Simulation summary

Ru2CoAl3 (P4/nmm) / GGA-PBEsol / unit cell volume (12 atoms) 151.1 Å³
CdPdF4 (I4/mcm) / r²SCAN / unit cell volume 313.9 Å³ / number of formula units Z 4
CaIn2PbCl6 (R3) / GGA-PBEsol / cell volume (hexagonal axes) 927.7 Å³ / number of atoms in the cell 30
CoCu (R-3m) / GGA-PBEsol / unit cell volume (hexagonal axes) 65.67 Å³ / number of atoms in the cell 6 / volume per atom 10.95 Å³
cubic BaPbO3 (Pm-3m) / LAK / volume of the unit cell (5 atoms) 82.40 Å³ / volume per atom 16.48 Å³
Te3SeO8 (C2) / PET-MAD-S 1.6 (machine-learned potential) / unit cell volume (Z = 2) 353.9 Å³
CaSn2CdO4 (Pm) / LDA / cell volume V (Z = 1) 139.0 Å³ / volume per atom 17.38 Å³
TiVO4 (Cmmm) / GGA-PBEsol / cell volume V (12 atoms) 120.4 Å³ / volume per atom 10.03 Å³
sodium chromium disulfide (NaCrS2) (P-3m1) / MACE-MPA-0 (machine-learned potential) / unit-cell volume (Z = 1) 73.42 Å³
tungsten diphosphide (WP2) (I4/mmm) / LDA / unit cell volume 79.38 Å³ / number of formula units Z 2 / volume per atom 13.23 Å³
CsSnPBr6 (P312) / HSE / unit cell volume 370.0 Å³ / number of atoms in the cell 9
KNa2TlBr3Cl (Pm) / r²SCAN / unit-cell volume (Z = 1) 241.3 Å³ / volume per atom 30.17 Å³
KSrGeCl5 (C2/c) / r²SCAN+rVV10 / unit cell volume (32 atoms) 990.1 Å³
Sr3LaFe2Ta2O12 (P1) / r²SCAN / cell volume (Z = 1) 253.4 Å³ / volume per atom 12.67 Å³
In2Ga5Bi7 (R3m) / MACE-MPA-0 (machine-learned potential) / cell volume (hexagonal axes, Z = 3) 1441 Å³ / volume per atom 34.31 Å³
HgBr (I4/mmm) / LDA / unit cell volume 221.2 Å³ / number of atoms in the cell 8
PtAl5 (P-3m1) / MACE-MPA-0 (machine-learned potential) / cell volume V 97.21 Å³ / number of formula units Z 1
ordered Sb2S0.5Te2.5 (Pm) / PET-OMat-S+D3(BJ) (machine-learned potential) / unit cell volume 305.3 Å³ / number of atoms in the cell 10
Cs2LiBiCl6 (Fm-3m) / HSE / cell volume V (Z = 4) 1217 Å³
Sr2IrBiO6 (P-1) / HSEsol (remark: not the ground state; doubtful) / unit cell volume (Z = 1) 139.5 Å³
ordered Ba1.5Sr0.5ZrO4 (Amm2) / MACE-MPA-0 (machine-learned potential) / cell volume 482.1 Å³ / number of atoms in the cell 28
Ta3Ag2 (I4/mmm) / r²SCAN+rVV10 / conventional cell volume 173.3 Å³ / number of formula units Z 2
Ta3VO10 (Pm) / LDA / volume of the unit cell (14 atoms) 181.3 Å³ / volume per atom 12.95 Å³
ordered Hf0.25Zr0.75IrSb (P-42m) / GGA-PBEsol / cell volume V 254.5 Å³ / number of atoms in the cell 12 / volume per atom 21.21 Å³